Calculated properties

| formula | space group | method | result |
|---|---|---|---|
| VCu₂S₄ | P4̄2m | r2SCAN+rVV10 | modulus of elasticity in shear 12.6 GPa; elastic modulus 33.1 GPa; Poisson's ratio 0.31; ρ 3.56 g/cm³; bulk modulus 23.1 GPa; universal anisotropy factor A_U 8.7 |
| La6AuTe5 | C2/m | r2SCAN+rVV10 | elastic stiffness constant C46 19.1 GPa |